## Co2PtCu (P2/m)
DFT (PBEsol) results
remark: another spin order may be lower
total magnetic moment: 3.71 μB per formula unit

## VNi (P4/mmm)
DFT (r2SCAN) results
total magnetic moment: 0.00 μB per formula unit